Calculated properties

Calculations on Y2NbPt4Ge3 (P-4m2) with r2SCAN yield an unscreened Drude plasma energy of 2.31 eV, a lowest principal unscreened plasma frequency of 1.91 eV, a lowest volume plasmon energy Ep of 15.74 eV, a solar absorptance of an opaque sample of 52 %, a fraction of daylight transmitted by a 10-nm-thick film of 26 % and a spectral width of the indefinite-permittivity range of 0.00 eV.

Calculations on monoclinic Ni4Au2Ge7 (C2/m, #12) with r2SCAN yield an unscreened Drude plasma energy of 4.17 eV, a lowest principal unscreened plasma frequency of 2.60 eV, a lowest volume plasmon energy Ep of 17.06 eV, a quasi-static Q_LSPR (−ε1/ε2) at 633 nm of 0.10, a solar absorptance of an opaque sample of 37 % and a fraction of daylight transmitted by a 10-nm-thick film of 17 %.

Calculations on HfRh2Ir (P4/mmm) with r2SCAN yield an unscreened Drude plasma energy of 6.19 eV, a lowest principal unscreened plasma frequency of 5.98 eV, a lowest volume plasmon energy Ep of 19.35 eV, a quasi-static Q_LSPR (−ε1/ε2) at 633 nm of 0.30, a solar absorptance of an opaque sample of 37 % and a fraction of daylight transmitted by a 10-nm-thick film of 29 %.

With r2SCAN, we obtain for orthorhombic YAlB4 (Cmmm, #65) an unscreened Drude plasma energy of 4.30 eV, a lowest principal unscreened plasma frequency of 3.08 eV, a lowest volume plasmon energy Ep of 18.95 eV, a solar absorptance of an opaque sample of 46 %, a fraction of daylight transmitted by a 10-nm-thick film of 39 % and a spectral width of the indefinite-permittivity range of 0.00 eV.

With r2SCAN, we obtain for rhombohedral Sr2Rh3Zn (R-3m, #166) an unscreened Drude plasma energy of 3.13 eV, a lowest principal unscreened plasma frequency of 1.97 eV, a lowest volume plasmon energy Ep of 7.04 eV, a quasi-static Q_LSPR (−ε1/ε2) at 633 nm of 0.22, a solar absorptance of an opaque sample of 39 % and a fraction of daylight transmitted by a 10-nm-thick film of 26 %.

With r2SCAN, we obtain for orthorhombic Ca2Au7 (Cmcm, #63) an unscreened Drude plasma energy of 4.27 eV, a lowest principal unscreened plasma frequency of 4.18 eV, a quasi-static Q_LSPR (−ε1/ε2) at 633 nm of 0.89, a solar absorptance of an opaque sample of 33 %, a fraction of daylight transmitted by a 10-nm-thick film of 36 % and a spectral width of the indefinite-permittivity range of 0.00 eV.

With r2SCAN, we obtain for BaRhPt2Ga4 (R-3m) an unscreened Drude plasma energy of 4.52 eV, a lowest principal unscreened plasma frequency of 2.30 eV, a lowest volume plasmon energy Ep of 12.85 eV, a quasi-static Q_LSPR (−ε1/ε2) at 633 nm of 0.18, a solar absorptance of an opaque sample of 45 % and a fraction of daylight transmitted by a 10-nm-thick film of 34 %.

Calculations on orthorhombic Y3Cu4Zn4 (Immm, #71) with r2SCAN yield an unscreened Drude plasma energy of 4.26 eV, a lowest principal unscreened plasma frequency of 3.79 eV, a lowest volume plasmon energy Ep of 13.14 eV, a quasi-static Q_LSPR (−ε1/ε2) at 633 nm of 0.81, a solar absorptance of an opaque sample of 31 % and a fraction of daylight transmitted by a 10-nm-thick film of 34 %.

Calculations on orthorhombic YCuAl (Pnma, #62) with r2SCAN yield an unscreened Drude plasma energy of 3.39 eV, a lowest principal unscreened plasma frequency of 2.81 eV, a lowest volume plasmon energy Ep of 13.72 eV, a quasi-static Q_LSPR (−ε1/ε2) at 633 nm of 0.49, a solar absorptance of an opaque sample of 41 % and a fraction of daylight transmitted by a 10-nm-thick film of 35 %.

Calculations on AgGa (P-6m2) with r2SCAN yield an unscreened Drude plasma energy of 7.92 eV, a lowest principal unscreened plasma frequency of 7.82 eV, a lowest volume plasmon energy Ep of 12.20 eV, a quasi-static Q_LSPR (−ε1/ε2) at 633 nm of 1.4, a solar absorptance of an opaque sample of 20 % and a fraction of daylight transmitted by a 10-nm-thick film of 18 %.

Calculations on hexagonal HfCrC (P-62m, #189) with r2SCAN yield an unscreened Drude plasma energy of 2.32 eV, a lowest principal unscreened plasma frequency of 1.66 eV, a lowest volume plasmon energy Ep of 21.84 eV, a solar absorptance of an opaque sample of 48 %, a fraction of daylight transmitted by a 10-nm-thick film of 18 % and a spectral width of the indefinite-permittivity range of 0.00 eV.

With r2SCAN, we obtain for Ca3Au8Bi (R3m) an unscreened Drude plasma energy of 3.01 eV, a lowest principal unscreened plasma frequency of 2.20 eV, a lowest volume plasmon energy Ep of 9.35 eV, a quasi-static Q_LSPR (−ε1/ε2) at 633 nm of 0.51, a solar absorptance of an opaque sample of 36 % and a fraction of daylight transmitted by a 10-nm-thick film of 29 %.

Calculations on La2ScNi3Ge4 (P-4m2) with r2SCAN yield an unscreened Drude plasma energy of 3.30 eV, a lowest principal unscreened plasma frequency of 1.51 eV, a lowest volume plasmon energy Ep of 14.79 eV, a solar absorptance of an opaque sample of 48 %, a fraction of daylight transmitted by a 10-nm-thick film of 31 % and a spectral width of the indefinite-permittivity range of 0.00 eV.

Calculations on cubic copper(I) arsenide (I-43d, #220) with r2SCAN yield an unscreened Drude plasma energy of 2.19 eV, a lowest volume plasmon energy Ep of 17.38 eV, a quasi-static Q_LSPR (−ε1/ε2) at 633 nm of 0.12, a solar absorptance of an opaque sample of 43 %, a fraction of daylight transmitted by a 10-nm-thick film of 26 % and a mean interband ε″ (800–2500 nm) of 42.

Calculations on AgAu3Sn2 (Cmcm) with r2SCAN yield an unscreened Drude plasma energy of 5.70 eV, a lowest principal unscreened plasma frequency of 5.38 eV, a lowest volume plasmon energy Ep of 9.88 eV, a quasi-static Q_LSPR (−ε1/ε2) at 633 nm of 0.71, a solar absorptance of an opaque sample of 26 % and a fraction of daylight transmitted by a 10-nm-thick film of 21 %.

Calculations on tetragonal Y2FeNiC (P4/mmm, #123) with r2SCAN yield an unscreened Drude plasma energy of 3.14 eV, a lowest principal unscreened plasma frequency of 2.27 eV, a lowest volume plasmon energy Ep of 7.97 eV, a solar absorptance of an opaque sample of 49 %, a fraction of daylight transmitted by a 10-nm-thick film of 29 % and a spectral width of the indefinite-permittivity range of 0.00 eV.

Calculations on orthorhombic Sr2PdCuGa4 (Amm2, #38) with r2SCAN yield an unscreened Drude plasma energy of 4.42 eV, a lowest principal unscreened plasma frequency of 3.72 eV, a lowest volume plasmon energy Ep of 12.27 eV, a quasi-static Q_LSPR (−ε1/ε2) at 633 nm of 0.42, a solar absorptance of an opaque sample of 40 % and a fraction of daylight transmitted by a 10-nm-thick film of 38 %.

With r2SCAN, we obtain for orthorhombic ordered YMg0.25Zn0.75 (Pmmm, #47) an unscreened Drude plasma energy of 3.69 eV, a lowest principal unscreened plasma frequency of 3.49 eV, a lowest volume plasmon energy Ep of 12.48 eV, a solar absorptance of an opaque sample of 48 %, a fraction of daylight transmitted by a 10-nm-thick film of 27 % and a spectral width of the indefinite-permittivity range of 0.00 eV.

With r2SCAN+U, we obtain for trigonal Np2AmO6 (P-3m1, #164) an unscreened Drude plasma energy of 1.29 eV, a lowest principal unscreened plasma frequency of 0.44 eV, a lowest volume plasmon energy Ep of 12.73 eV, a solar absorptance of an opaque sample of 82 %, a fraction of daylight transmitted by a 10-nm-thick film of 77 % and a spectral width of the indefinite-permittivity range of 0.00 eV.

Calculations on monoclinic IrGa (C2/m, #12) with r2SCAN yield an unscreened Drude plasma energy of 4.90 eV, a lowest principal unscreened plasma frequency of 3.81 eV, a lowest volume plasmon energy Ep of 20.46 eV, a solar absorptance of an opaque sample of 46 %, a fraction of daylight transmitted by a 10-nm-thick film of 23 % and a spectral width of the indefinite-permittivity range of 0.00 eV.

With r2SCAN, we obtain for tetragonal ordered AuIn0.5Ga1.5 (P-4m2, #115) an unscreened Drude plasma energy of 7.35 eV, a lowest volume plasmon energy Ep of 13.62 eV, a quasi-static Q_LSPR (−ε1/ε2) at 633 nm of 0.19, a solar absorptance of an opaque sample of 25 %, a fraction of daylight transmitted by a 10-nm-thick film of 13 % and a spectral width of the indefinite-permittivity range of 0.00 eV.

With r2SCAN, we obtain for orthorhombic Ag2Au4Zn (Cmmm, #65) an unscreened Drude plasma energy of 7.75 eV, a lowest principal unscreened plasma frequency of 6.75 eV, a quasi-static Q_LSPR (−ε1/ε2) at 633 nm of 3.7, a solar absorptance of an opaque sample of 18 %, a fraction of daylight transmitted by a 10-nm-thick film of 47 % and a spectral width of the indefinite-permittivity range of 0.00 eV.

Calculations on tetragonal Li4Pt2AlGe (P-4m2, #115) with r2SCAN yield an unscreened Drude plasma energy of 6.49 eV, a lowest principal unscreened plasma frequency of 5.77 eV, a lowest volume plasmon energy Ep of 15.50 eV, a quasi-static Q_LSPR (−ε1/ε2) at 633 nm of 2.8, a solar absorptance of an opaque sample of 21 % and a fraction of daylight transmitted by a 10-nm-thick film of 51 %.

With r2SCAN, we obtain for tetragonal Ca2MgAg3Sn4 (P-4m2, #115) an unscreened Drude plasma energy of 4.48 eV, a lowest principal unscreened plasma frequency of 1.90 eV, a lowest volume plasmon energy Ep of 11.82 eV, a solar absorptance of an opaque sample of 41 %, a fraction of daylight transmitted by a 10-nm-thick film of 28 % and a spectral width of the indefinite-permittivity range of 0.00 eV.